compound, space group, method, remark, result
Co3Ni, "Pmma, #51", r2SCAN meta-GGA, -, unit-cell volume (Z = 2) 84.80 Å³; volume per atom 10.60 Å³
TiNb4Mo, "F-43m, #216", HSE06 hybrid DFT, -, volume of the conventional unit cell 429.5 Å³; number of atoms in the cell 24
RuCo4NiTi2, "R-3m, #166", r2SCAN meta-GGA, doubtful, "cell volume V (hexagonal axes, 24 atoms) 301.0 Å³"
IrPt2AgO6, R3, SevenNet-0 (machine-learned potential), -, volume of the conventional unit cell (hexagonal axes) 358.0 Å³; number of atoms in the cell 30
Ge2Sb2SeS4, "Cm, #8", DFT-LDA, -, unit-cell volume (Z = 2) 403.9 Å³
Sn3As4, "P-43m, #215", DFT-LDA, -, unit cell volume (Z = 1) 182.9 Å³
Cd6S5Se, "P31m, #157", PET-OMat-S (machine-learned potential), -, volume of the unit cell 321.1 Å³; number of formula units Z 1
Zr2STe2Se, Cm, rVV10, doubtful: it relaxed to a cell whose proportions differ from the given one's by over 8%, unit cell volume (12 atoms) 340.6 Å³; volume per atom 28.38 Å³
Sc3InAlN5, Cm, DFT (PBEsol), -, cell volume 218.3 Å³; number of atoms in the cell 20; volume per atom 10.92 Å³
C10H10N6O, "C2/c, #15", r2SCAN+rVV10, -, cell volume V (Z = 4) 990.4 Å³
Cu4AuPO4, "P-1, #2", r2SCAN+rVV10, -, unit cell volume 964.0 Å³; number of atoms in the cell 80
InPS4, "I-4, #82", r2SCAN+D3, -, unit-cell volume (12 atoms) 288.5 Å³
SrCaZrTiO6, "P-42c, #112", PET-OMAD-S (machine-learned potential), -, unit cell volume 247.0 Å³; number of formula units Z 2; volume per atom 12.35 Å³
ordered HgTe0.5S0.5, "P-4m2, #115", DFT (PBEsol), -, unit cell volume 119.6 Å³; number of atoms in the cell 4
WReS2Te2, "P-6m2, #187", PBE+D3(BJ), -, conventional cell volume (6 atoms) 119.1 Å³
Ga4Al3As7, "R3m, #160", GFN1-xTB (tight binding), -, cell volume (hexagonal axes) 964.8 Å³; number of formula units Z 3
Y2Pt4InGa, P-3m1, r2SCAN+D3(BJ), -, cell volume V 153.3 Å³; number of atoms in the cell 8
TlPaHf23Si7O64, "P1, #1", r2SCAN meta-GGA, -, unit cell volume 1036 Å³; number of formula units Z 1; volume per atom 10.79 Å³
C12H12B2N4, "P21/c, #14", r2SCAN+rVV10, -, unit cell volume (Z = 2) 545.4 Å³
β-Co2As2O7, "C2/m, #12", DFT (PBEsol), doubtful: it relaxed to a cell whose proportions differ from the given one's by over 8%, volume of the unit cell (22 atoms) 254.7 Å³; volume per atom 11.58 Å³
HfRh3B, "Pm-3m, #221", MS2, -, conventional cell volume (Z = 1) 67.70 Å³; volume per atom 13.54 Å³
Nb2Mo3, I4/mmm, N12, -, unit-cell volume 162.5 Å³; number of atoms in the cell 10
CuAlSe2, "R3m, #160", r2SCAN+rVV10, -, unit-cell volume (hexagonal axes) 258.7 Å³; number of formula units Z 3; volume per atom 21.56 Å³
TiNb4Ru5, "P4/mmm, #123", DFT-LDA, -, conventional cell volume (10 atoms) 149.9 Å³; volume per atom 14.99 Å³